Simulation summary

- W3CsCl9 [P-3, no. 147]: r2SCAN+U+rVV10 total magnetic moment 0.00 μB/formula unit
- ZrHf4N4 [I4/m, no. 87]: r2SCAN+rVV10 magnetic moment per formula unit 0.00 μB
- Ba(SCN)Cl [P21/m]: r2SCANh total magnetic moment 0.00 μB per formula unit
- B2 GaNi [Pm-3m, no. 221]: DFT-LDA total spin moment per formula unit 0.00 μB
- SnCaBa [Pnma, no. 62]: r2SCAN+rVV10 net magnetic moment 0.00 μB per formula unit
- Ni2Co4WTi [Pmm2, no. 25]: DFT (PBEsol) (remark: another spin order may be lower) magnetic moment 1.26 μB per formula unit
- TiTlOF3 [Pmm2, no. 25]: DFT (r2SCAN) magnetic moment 0.00 μB per formula unit
- InFeTeO6 [P4_2nm, no. 102]: r2SCAN+U total spin moment 0.00 μB per formula unit
- VRb2F2Cl4 [C2/m, no. 12]: PBEsol+SOC (remark: other calculations of this phase find no net moment) total spin moment 1.00 μB per formula unit
- RhMnTe4 [P2_1/c, no. 14]: DFT (r2SCAN) (remark: the magnetic order is undecided) net magnetic moment 0.00 μB per formula unit
- Ba3Ir2O9 [P-6m2]: hybrid DFT (HSE06) (remark: the magnetic order is undecided) total magnetic moment 0.00 μB per formula unit
- MnWB8 [P2/m, no. 10]: LAK (remark: another spin order may be lower) total magnetic moment 0.74 μB per formula unit
- Ba2VH6 [Fm-3m]: DFT (r2SCAN) magnetic moment 0.00 μB/formula unit
- Cu5Ca [P6/mmm, no. 191]: DFT (r2SCAN) total magnetic moment per formula unit 0.00 μB
- Co2CaAs2 [I4/mmm, no. 139]: DFT-LDA magnetic moment 1.20 μB per formula unit
- NiCoO3 [R-3, no. 148]: DFT-LDA total magnetic moment 0.97 μB per formula unit